Simulation summary

compound, space group, method, result
Mn2O3F, C2, r2SCAN+U, Mn 3d partial density of states at the Fermi level per eV per Mn atom 0.29; O 2p partial density of states at the Fermi level per eV per O atom 0.10; F 2p partial density of states at the Fermi level per eV per F atom 0.052
Sr2AlSn3, "Cm, No. 8", r2SCAN meta-GGA, Sr 4d partial density of states at the Fermi level per eV per Sr atom 0.43; Al 3p partial density of states at the Fermi level per eV per Al atom 0.31; Sn 5s partial density of states at the Fermi level per eV per Sn atom 0.068; Sn 5p partial density of states at the Fermi level per eV per Sn atom 0.31
U2Cr30P19, P-6, r2SCAN meta-GGA, U 6d partial density of states at the Fermi level per eV per U atom 0.30; U 5f partial density of states at the Fermi level per eV per U atom 1.54; Cr 3d partial density of states at the Fermi level per eV per Cr atom 0.68; P 3p partial density of states at the Fermi level per eV per P atom 0.11
LaY2Pd2AgIn3, "Amm2, No. 38", r2SCAN meta-GGA, La 5d partial density of states at the Fermi level per eV per La atom 0.81; La 4f partial density of states at the Fermi level per eV per La atom 0.084; Y 4d partial density of states at the Fermi level per eV per Y atom 0.72; Pd 4d partial density of states at the Fermi level per eV per Pd atom 0.13; Ag 4d partial density of states at the Fermi level per eV per Ag atom 0.056; In 5s partial density of states at the Fermi level per eV per In atom 0.034